First-principles data

amorphous Al70Ba24B6 oxynitride with 49% N / r2SCAN+rVV10 (remark: a learned potential made the glass) / mean bond length ⟨d⟩ 2.202 Å / formation energy relative to the pure elements -2.182 eV atom⁻¹